First-principles data

Mg$_{6}$B$_{2}$N (P$\bar{6}$m2, No. 187) (spin-orbit: if heavy) was studied in r2SCAN with the coupling to phonons, where its Sommerfeld constant from r2SCAN with any spin-orbit coupling correction included equals 9.32 mJ/(mol K²). Within HSE06 hybrid DFT, MnCo$_{4}$AgSe$_{8}$ (F$\bar{4}$3m, No. 216) is found to have a net spin moment of 0.29 μ_B/atom. In$_{3}$CoBa (Pm$\bar{3}$m, No. 221) was studied in r2SCAN meta-GGA, where its normalized volume derivative of the magnetic moment, (V/M)(dM/dV) equals 2.97 and its bulk modulus equals 53.6 GPa. Within r2SCAN+U, TbNiSO$_{7}$H$_{3}$ (P2$_{1}$2$_{1}$2$_{1}$, No. 19) (remark: 4f levels left out) is found to have a hull distance of 8 meV/atom, a density ρ of 4.51 g/cm³ and a M$_{tot}$ (excl. 4f) of 2 μB per formula unit. W$_{3}$B$_{2}$ (P4/mbm, No. 127) was studied in r2SCAN meta-GGA, where its electric field gradient (EFG) V$_{zz}$ at boron nuclei equals 0.50 ×10²¹ V/m², its (V$_{xx}$ − V$_{yy}$)/V$_{zz}$ at the B site equals 0.33, its B quadrupolar coupling constant C$_{Q}$ (absolute value) equals 0.493 MHz and its B NQR frequency ν$_{NQR}$ (highest line) equals 0.251 MHz. Within r2SCAN+U, Co2Mn3Ti(PO4)6 (P1) is found to have a bulk modulus of 139 GPa. Within r2SCAN+rVV10, PuPaTh$_{2}$Se$_{4}$ (P2/m, No. 10) is found to have a DOS at the Fermi level (SOC included) of 0.79 per eV per atom. Within r2SCAN meta-GGA, SrZn2Al2 (I4/mmm) is found to have a real permittivity ε′ at 633 nm of 0.85 and an ε$_{2}$ at 633 nm of 22. Within r2SCAN+SOC, ZnSrPF (P4/nmm, No. 129) (remark: The undoped crystal's own electrons and holes change the coefficient by 10 μV/K or more up to 10¹⁸ per cm³ at 900 K, and the second set's often at heavier doping and lower temperature too. Those values hang on the gap, and on giving electrons and holes the same relaxation time. r2SCAN usually makes a gap too narrow. HSE06 gives these bands a gap of 1.69 eV) is found to have a thermoelectric power of the undoped crystal parallel to the a axis at 600 K of -326 uV/K, a thermoelectric power of the undoped crystal parallel to the a axis at 900 K of -187 uV/K, a thermoelectric power of the undoped crystal parallel to the c axis at 600 K of -979 uV/K and a thermoelectric power of the undoped crystal parallel to the c axis at 900 K of -655 uV/K. Within r2SCAN meta-GGA, Ti$_{2}$Zn$_{2}$CaO$_{7}$ (Imm2, No. 44) (calculated at 600 K) is found to have a 50% thermal conductivity accumulation frequency at 100 nm grain size of 84 cm^-1 and a 90% thermal conductivity accumulation frequency at 100 nm grain size of 409 cm^-1. Within r2SCAN meta-GGA, GaTa$_{3}$Si (Cmmm, No. 65) is found to have a modulus of rigidity of 127 GPa, a Young's modulus E of 318 GPa, a transverse contraction ratio of 0.25, a density ρ of 13.3 g/cm³, a bulk modulus of 212 GPa and an A^U of 0.16. GaCuAu$_{2}$ (P4/mmm, No. 123) was studied in PET-OMat-S (machine-learned potential), where its formation energy per atom equals -0.11 eV/atom.